compound; symmetry; method; remark; result
Mg2HgSTe2; P3m1, trigonal; PET-MAD-S 1.6 (machine-learned potential); -; unit cell volume (Z = 1) 183.4 Å³
HfAg; P4/nmm, tetragonal; HSE06; -; unit cell volume (4 atoms) 78.44 Å³
PtAl2; P4/mmm, tetragonal; MS2; -; unit cell volume (3 atoms) 52.37 Å³
orthorhombic BaTiO3; -; rigid-ion Morse (force field); doubtful; "unit cell volume 128.3 Å³; number of formula units Z 2"
CeRh2In; Fm-3m, cubic; PBE; -; "unit cell volume 307.7 Å³; number of formula units Z 4"
Nb2TiAu2; I4/mmm; r²SCAN-L; -; "unit cell volume 176.3 Å³; number of atoms in the cell 10"
InGaPAs; P2221, orthorhombic; r2SCAN; -; "unit cell volume 193.3 Å³; number of formula units Z 2"
CsBaTaS4; P21/m, monoclinic; r²SCAN+rVV10; -; unit cell volume (Z = 2) 451.6 Å³
stibioclaudetite (SbAsO3); P21/c, monoclinic; r²SCAN+rVV10; -; "unit cell volume (Z = 4) 317.2 Å³; volume per atom 15.86 Å³"
Fe3Pt2Al; Cmmm, orthorhombic; r²SCAN+rVV10; -; "unit cell volume (Z = 2) 160.9 Å³; volume per atom 13.41 Å³"
KGeI3; R3m, rhombohedral; PBEsol; -; unit cell volume (hexagonal axes, Z = 3) 606.0 Å³
Hg3ZnSe3Te; R3m; Stillinger-Weber (force field); -; "unit cell volume (hexagonal axes) 674.0 Å³; number of formula units Z 3; volume per atom 28.08 Å³"
NaMgSb; P4/nmm; rev-vdW-DF2; -; "unit cell volume 163.9 Å³; number of atoms in the cell 6"
Mn2MoO6; Cm, monoclinic; r²SCAN+U; -; unit cell volume (36 atoms) 486.4 Å³
ZrPt3Si; P4/nmm, tetragonal; r2SCAN; -; unit cell volume (Z = 2) 163.4 Å³
Ag2MnV2F14; C2/m, monoclinic; PBE+U; -; "unit cell volume (38 atoms) 530.9 Å³; volume per atom 13.97 Å³"
MnFe2O4; Cmcm, orthorhombic; r²SCAN+U; -; unit cell volume (Z = 4) 282.5 Å³
MnRh4ZnGa2; P4/mmm, tetragonal; r2SCAN; -; "unit cell volume 108.0 Å³; number of formula units Z 1; volume per atom 13.50 Å³"
Ru3RhCo3; R3m, rhombohedral; MACE-MPA-0 (machine-learned potential); -; unit cell volume (hexagonal axes, Z = 3) 270.4 Å³
PdAu; R-3m, rhombohedral; PBEsol; doubtful: two programs disagree under PBEsol; "unit cell volume (hexagonal axes, Z = 3) 94.51 Å³; volume per atom 15.75 Å³"
Ti2TaIr; P4/mmm, tetragonal; r2SCAN; -; unit cell volume (Z = 1) 64.27 Å³
ilmenite FeTiO3; R-3; r2SCAN; -; "unit cell volume (hexagonal axes) 307.8 Å³; number of atoms in the cell 30"
YSiH; Cmcm, orthorhombic; r2SCAN; -; unit cell volume (Z = 4) 180.8 Å³
In3GaS4Te2; Cm, monoclinic; SOGGA; -; "unit cell volume 557.9 Å³; number of formula units Z 2"